Q: What does r²SCAN give for RuGaO4 in P2_1/c, #14?
A: The unit-cell volume (Z = 2) is 124.0 Å³ and the volume per atom is 10.33 Å³.

Q: What does r2SCAN+rVV10 give for AlTi2 in I4/mcm, #140?
A: The volume of the conventional unit cell (Z = 4) is 203.3 Å³ and the volume per atom is 16.94 Å³.

Task: estimate the r²SCAN result for CoFe3ScLu in R3m, #160.
Answer: volume of the conventional unit cell (hexagonal axes, 18 atoms) 269.5 Å³ and volume per atom 14.97 Å³

Q: What does MACE-MPA-0 (machine-learned potential) give for AgNb in P4/mmm, #123?
A: The unit cell volume (2 atoms) is 35.47 Å³ and the volume per atom is 17.73 Å³.